First-principles data

Crystal & Symmetry & Theory & Result \\
\hline
In$_{2}$AlP$_{2}$As & Cm, No. 8 & DFT (PBEsol) & cell volume (Z = 2) 293.1 Å³ \\
Ti7Sn4 & C2/m & r2SCAN+rVV10 & cell volume 832.5 Å³; number of atoms in the cell 44 \\
K$_{3}$CoF$_{6}$ & Fm$\bar{3}$m, No. 225 & r2SCAN+U & cell volume (Z = 4) 629.2 Å³ \\
AgAu$_{2}$V$_{3}$O$_{12}$ & C2/c, No. 15 & r2SCAN+U & cell volume 1107 Å³; number of atoms in the cell 72 \\
Ru & Im-3m & MACE-MPA-0 (machine-learned potential) & cell volume (2 atoms) 28.92 Å³ \\
La4As3S & Cmmm & r2SCAN meta-GGA & cell volume 459.7 Å³; number of atoms in the cell 16 \\
Zn4SnSiO8 & I-4 & rigid-ion Morse (force field) & cell volume (28 atoms) 346.6 Å³ \\
GdYb$_{3}$O$_{4}$F & R3m, No. 160 & r2SCAN meta-GGA & cell volume (hexagonal axes, 27 atoms) 377.7 Å³; volume per atom 13.99 Å³ \\